Calculated properties

We ran the study of adsorption in HSE06 (starting from r2SCAN's structures) on a NaCuSe(11-20) slab in P6_3/mmc and found that its adsorption energy E_ads of CO calculated with the HSE06 hybrid functional is -0.68 eV.